Mg2Te2O7 [Cm], at a temperature of 600 K
functional: DFT-r2SCAN
phononic part of the thermal conductivity for heat flow along the crystallographic a axis: 2.6 W/m·K
lattice thermal conductivity κl in the b direction: 1.9 W/m·K
c-axis lattice thermal conductivity: 1.8 W/m·K

HfGeO4 [I41/a], at 600 K
functional: DFT-r2SCAN
phononic part of the thermal conductivity for heat flow along the crystallographic a axis: 6.8 W/m·K
lattice thermal conductivity κl in the b direction: 6.8 W/m·K
c-axis lattice thermal conductivity: 5.1 W/m·K

InAlTeO6 [P-31c], at a temperature of 600 K
functional: DFT-r2SCAN
phononic part of the thermal conductivity for heat flow along the crystallographic a axis: 7.3 W/m·K
lattice thermal conductivity κl in the b direction: 7.3 W/m·K
c-axis lattice thermal conductivity: 6.7 W/m·K

InAlN2 [Pna21], at 300 K
functional: DFT-r2SCAN
lattice thermal conductivity κL: 52 W/m·K
isotope-pure lattice thermal conductivity (LTC): 52 W/m·K
κph with boundary scattering for 100 nm grains: 12 W/m·K
phononic thermal diffusivity: 23 mm²/s
constant-volume heat capacity: 2.25 MJ/(m³ K)
anharmonic linewidth/frequency (heat-capacity-weighted, %): 0.41